Task: estimate the r2SCAN+SOC result for mobile holes (h⁺) in Mg5Pd10Si16 in F-43m (remark: The undoped crystal's own electrons and holes change the coefficient by 10 μV/K or more up to 10²¹ per cm³ at 300 K, up to 10²¹ at 600 K and up to 10²¹ at 900 K, and the second set's often at heavier doping and lower temperature too. Those values, of which some even have their sign reversed, hang on the overlap, and on giving electrons and holes the same relaxation time. HSE06 gives these bands no gap).
Answer: maximum power factor per unit relaxation time (PF/τ) at 300 K 7.7 ×10¹⁰ W/(m K² s) and maximum power factor per unit relaxation time (PF/τ) at 600 K 0.0088 ×10¹⁰ W/(m K² s)